When tetragonal Mn2La2SrO7 [No. 139] is calculated with HSE06, the calculated energy gap for one spin direction is 4.74 eV.

When monoclinic RhNiO4 [No. 10] is calculated with HSE06, the calculated energy gap for one spin direction is 1.77 eV.

We ran HSE06 on trigonal Hg2KRb3F9 [No. 164] and found that its calculated energy gap for one spin direction is 4.39 eV.

When FrMnTe2 [C2/c] is calculated with HSE06, the calculated energy gap for one spin direction is 2.74 eV.

When rhombohedral Pu3CaRb4O8 [No. 166] is calculated with HSE06, the calculated energy gap for one spin direction is 5.12 eV.

We ran HSE06 on triclinic Cs3Mo6O38P10 [No. 2] and found that its calculated energy gap for one spin direction is 5.01 eV.

When orthorhombic NbTiO4 [No. 65] is calculated with HSE06, the calculated energy gap for one spin direction is 3.86 eV.

We ran HSE06 on tetragonal Cu2Rb3F6 [No. 139] and found that its calculated energy gap for one spin direction is 3.91 eV.

We ran HSE06 on monoclinic Cu2NaRb2Br6 [No. 12] and found that its calculated energy gap for one spin direction is 4.32 eV.

We ran HSE06 on SrLaMnO4 [Cmcm] and found that its calculated energy gap for one spin direction is 4.13 eV.

When tetragonal Cu2CsF4 [No. 88] is calculated with HSE06, the calculated energy gap for one spin direction is 3.87 eV.

When La16Ni8O33 [I-4] is calculated with HSE06, the calculated energy gap for one spin direction is 4.31 eV.

We ran HSE06 on Ba2CoPdO6 [C2/m] and found that its calculated energy gap for one spin direction is 2.51 eV.

When Ba3Gd2O7 [I4/mmm] is calculated with HSE06, the calculated energy gap for one spin direction is 5.78 eV.

When orthorhombic Am3SbTe2 [No. 71] is calculated with HSE06, the calculated energy gap for one spin direction is 1.25 eV.

When rhombohedral Cs2NaC2O6 [No. 166] is calculated with HSE06, the calculated energy gap for one spin direction is 7.19 eV.